Computed values

Task: estimate the r2SCAN+rVV10 result for Cs2NaBiBr6 in P-3m1, trigonal.
Answer: net spin moment 0.00 μB/atom

Task: estimate the r2SCAN+rVV10 result for Ba3Br5F in Amm2, orthorhombic.
Answer: calculated density 5.08 g/cm^3, E_compound − E_competing phases 44 meV per atom and atomisation energy per atom 4.48 eV per atom

Task: estimate the r2SCAN+rVV10 result for BaPdCuSb2 in I-4m2, tetragonal.
Answer: E_form -0.69 eV per atom

Task: estimate the GGA-PBEsol result for Cd2BeSe3 in I-4m2, tetragonal.
Answer: average volume per atom 24.0 Å^3/atom